Computed values

Tl2CdGeS4(100) surface (I-42m), 11.5-Å-thick slab; r²SCAN; valence band maximum below the vacuum level: 6.2 eV
Cu2InGaTe4(101) surface (I-4), Cu-terminated, with Te and Cu beneath, from the bulk band edges; HSE; valence band maximum below the vacuum level: 5.2 eV
perovskite gadolinium orthogallate(121) surface; r²SCAN; valence band maximum below the vacuum level: 6.5 eV
anti-bixbyite zinc nitride(110) surface, Zn2N-terminated, with Zn2N2 beneath, from the bulk band edges; HSE; valence band maximum below the vacuum level: 4.4 eV
BeSiS3(210) surface (Pmna); r²SCAN; valence band maximum below the vacuum level: 6.5 eV
Mg(H2SO4)2(HSO4)2 (P21/c), (001) surface, ending in O over HO (out of HO2), H (out of HO2), O, O, half a plane of S, HO, 2 O (out of HO2), O (out of HO2) and Mg, from the bulk band edges; r2SCAN+rVV10; valence band maximum below the vacuum level: 8.6 eV
Y2IrO6(10-2) surface (P2_1/c), O-terminated, with O and Y beneath, from the bulk band edges; HSE; valence band maximum below the vacuum level: 7.3 eV
RuAsTe (P21/c), (100) surface, ending in Te over Ru, from the bulk band edges; HSE; valence band maximum below the vacuum level: 5.4 eV
MgGaF5(11-2) surface (C2/c); r²SCAN; valence band maximum below the vacuum level: 9.3 eV
CuAlSeS(110) surface (Cc), Cu-terminated, with Se and Cu beneath, from the bulk band edges; r²SCAN; valence band maximum below the vacuum level: 5.2 eV
SrSe2F10(100) surface (C2/c), F-terminated, with F and Se beneath, from the bulk band edges; r2SCAN+rVV10; valence band maximum below the vacuum level: 8.4 eV
CsCaSbBr6(11-20) surface (P312), 11.0-Å-thick slab; GGA-PBEsol; valence band maximum below the vacuum level: 6.5 eV
tetradymite-type Bi2Te2Se (R-3m), (0001) surface, ending in Te over Bi, from the bulk band edges; HSE; valence band maximum below the vacuum level: 5.3 eV
Ca2NiPtO6(001) surface (C2/m), terminated by a half-occupied layer of Ni, with O beneath, from the bulk band edges; r²SCAN; valence band maximum below the vacuum level: 5.0 eV
CaZnAs (C2/m), (110) surface, 11.6 Å film; r²SCAN; valence band maximum below the vacuum level: 3.2 eV
NaClF2 (R-3m), (01-12) surface; r²SCAN; valence band maximum below the vacuum level: 7.0 eV
SrFe3O(PO4)3 (P21/m), (10-1) surface, ending in SrO over P, from the bulk band edges; r2SCAN+U; valence band maximum below the vacuum level: 6.2 eV
CoTa2O6 (P42/mnm), (100) surface, ending in 3 O over CoTa2, from the bulk band edges; r2SCAN+U; valence band maximum below the vacuum level: 8.1 eV
KNaPrNbO5 (P4/nmm), (001) surface, ending in half a plane of K over O, from the bulk band edges; r²SCAN (remark: 4f levels left out); valence band maximum below the vacuum level: 4.4 eV
HgZn3S3Te(11-20) surface (P3m1), 6.0-Å-thick slab; LDA; valence band maximum below the vacuum level: 5.8 eV
yttrium sesquiselenide(10-11) surface (R-3c), 5.9-Å-thick slab; r²SCAN; valence band maximum below the vacuum level: 5.4 eV
Sr3Ga4O9(100) surface (P-1), O-terminated, with Sr beneath, from the bulk band edges; r²SCAN; valence band maximum below the vacuum level: 5.5 eV
AgInZrTe3(010) surface (P2_1/m), 4.1-Å-thick slab; HISS; valence band maximum below the vacuum level: 5.9 eV
Zn2PN3(100) surface (Cmc2_1), Zn-terminated, with N beneath, from the bulk band edges; r²SCAN; valence band maximum below the vacuum level: 5.4 eV